Simulation summary

## Ni1 Pd1 Si2 [Pmm2, #25]
PBEsol results
unit cell volume (12 atoms): 152.4 Å³

## 2H-YCuO2 [P63/mmc, #194]
HSE06 results
unit cell volume (Z = 2): 122.6 Å³
volume per atom: 15.33 Å³

## 3R-NbS2 [R3m]
GFN1-xTB (tight binding) results
remark: doubtful: it relaxed to a cell whose proportions differ from the given one's by over 8%
unit-cell volume (hexagonal axes, 9 atoms): 143.4 Å³

## Be1 Rb1 Rh1 Se3 [Cmcm, #63]
r2SCAN results
volume of the conventional unit cell (24 atoms): 558.5 Å³

## As1 La1 Pt1 [P63/mmc, #194]
r2SCAN results
conventional cell volume: 135.5 Å³
number of atoms in the cell: 6

## Ni1 O3 Tl1 [Pnma, #62]
PET-OMat-S (machine-learned potential) results
unit-cell volume: 225.6 Å³
number of formula units Z: 4

## Au2 Ba1 [P6/mmm, #191]
r2SCAN results
volume of the conventional unit cell: 85.19 Å³
number of atoms in the cell: 3

## Sb2 Sn5 [R-3m, #166]
rev-vdW-DF2 results
conventional cell volume (hexagonal axes, Z = 3): 593.2 Å³
volume per atom: 28.25 Å³

## Ga3 In1 Se4 [Pm, #6]
r2SCAN+rVV10 results
unit-cell volume: 411.7 Å³
number of atoms in the cell: 16
volume per atom: 25.73 Å³

## Bi-IV [Cmce]
PBEsol results
unit cell volume (16 atoms): 493.7 Å³

## In4P3N [P-43m]
PET-OMat-S (machine-learned potential) results
unit-cell volume: 188.1 Å³
number of formula units Z: 1

## NaLiY2O4 [C2]
r2SCAN results
volume of the unit cell: 210.4 Å³
number of atoms in the cell: 16
volume per atom: 13.15 Å³

## Br6 Ca1 K2 Pb1 [R3, #146]
HSE06 results
volume of the unit cell (hexagonal axes, 30 atoms): 1118 Å³
volume per atom: 37.26 Å³

## Al2 Cu1 O2 S2 [Imma, #74]
SevenNet-l3i5 (machine-learned potential) results
unit cell volume: 360.3 Å³
number of formula units Z: 4

## Al1 Nb6 Sn1 [Pm-3, #200]
r2SCAN results
unit-cell volume: 144.2 Å³
number of formula units Z: 1

## As1 Br1 Zn2 [R3m, #160]
PET-OMAD-S (machine-learned potential) results
volume of the unit cell (hexagonal axes, Z = 3): 298.7 Å³
volume per atom: 24.89 Å³

## BaSrHfTiO6 [Pmm2]
PBEsol results
conventional cell volume (10 atoms): 132.4 Å³

## beta-Sn
GFN1-xTB (tight binding) results
conventional cell volume (4 atoms): 88.92 Å³

## TaPt2 [Cmcm]
MACE-MPA-0 (machine-learned potential) results
cell volume (Z = 4): 195.9 Å³
volume per atom: 16.33 Å³

## Bi1 Na1 Rb1 Tl1 [R3m, #160]
MACE-MPA-0 (machine-learned potential) results
unit cell volume (hexagonal axes): 505.0 Å³
number of atoms in the cell: 12

## Ag1 La1 Se1 Te1 [P21/c, #14]
r2SCAN+rVV10 results
cell volume (Z = 4): 424.8 Å³

## Ba3CaAg4Se2Te2F4 [I4mm]
SCAN+rVV10 results
unit cell volume: 712.3 Å³
number of formula units Z: 2

## TaNb2MoW12 [Fmmm]
r2SCAN results
volume of the unit cell (Z = 4): 1037 Å³
volume per atom: 16.20 Å³

## C3 Nb3 Ta1 [R3m, #160]
PBEsol results
volume of the unit cell (hexagonal axes): 256.1 Å³
number of atoms in the cell: 21

## MoNiSi [F-43m]
LDA results
remark: doubtful
unit cell volume: 165.6 Å³
number of atoms in the cell: 12

## Mg4 O8 Pb1 Si1 [P3m1, #156]
PET-OMAD-S+D3(BJ) (machine-learned potential) results
unit cell volume: 157.6 Å³
number of atoms in the cell: 14
volume per atom: 11.26 Å³

## SrBiMn2O6 [I4mm]
r2SCAN+U results
conventional cell volume (20 atoms): 234.2 Å³

## As4 Ba3 Zn2 [C2/m, #12]
PBE results
volume of the conventional unit cell: 513.7 Å³
number of atoms in the cell: 18
volume per atom: 28.54 Å³

## Na2Cu(SO4)2·6H2O [P21/c, #14]
r2SCAN+U results
unit cell volume: 597.1 Å³
number of formula units Z: 2

## TaPd2Al [P4/mmm]
r2SCAN results
conventional cell volume (4 atoms): 60.23 Å³
volume per atom: 15.06 Å³

## Ta4NbVC2N4 [P3m1]
PBE results
unit-cell volume: 129.5 Å³
number of atoms in the cell: 12

## SrBi2 [Cmcm]
PBEsol results
unit cell volume: 387.6 Å³
number of atoms in the cell: 12